DFT results

Crystal & Space group & Functional & Remark & Result \\
\hline
In2ScYN4 & I-4m2 & HSE06 & - & unit cell volume 204.4 Å³; number of atoms in the cell 16 \\
ScNb2Mn3 & P4/mmm & MS-PBEl & doubtful: it relaxed to a cell whose proportions differ from the given one's by over 8% & unit cell volume 96.21 Å³; number of formula units Z 1 \\
RhNi3La2P4 & P-4m2 & r2SCAN & - & cell volume V (10 atoms) 158.5 Å³; volume per atom 15.85 Å³ \\
Cu2Pt & P-3m1 & PET-MAD-S 1.6 (machine-learned potential) & - & cell volume V 39.14 Å³; number of formula units Z 1; volume per atom 13.05 Å³ \\
Na6AsPS8 & Pm & HSE06 & - & unit-cell volume 425.1 Å³; number of formula units Z 1 \\
MoO3 & Pm-3m & PBE & doubtful & conventional cell volume (4 atoms) 55.62 Å³ \\
VMo & Imma & MACE-MPA-0 (machine-learned potential) & - & unit-cell volume (Z = 4) 117.3 Å³; volume per atom 14.66 Å³ \\
NbAlSr2O6 & P4/mmm & r2SCAN & - & volume of the conventional unit cell 120.4 Å³; number of atoms in the cell 10; volume per atom 12.04 Å³ \\
CrNa3Cl6 & P-31c & PET-OMat-S (machine-learned potential) & - & volume of the unit cell 501.9 Å³; number of formula units Z 2 \\
Pb2CdHgSe4 & P3m1 & PET-MAD-S 1.6 (machine-learned potential) & - & unit cell volume 271.1 Å³; number of formula units Z 1 \\
BiZrSc & I4/mmm & PBEsol & - & cell volume 280.2 Å³; number of formula units Z 4; volume per atom 23.35 Å³ \\
Mg4La3Si4 & Immm & r2SCAN & - & unit cell volume 518.5 Å³; number of formula units Z 2 \\